First-principles data

DFT-PBEsol predicts that Mo₈Ru (I4/mmm) has a volume of the conventional unit cell of 272.8 Å³ and a number of formula units Z of 2.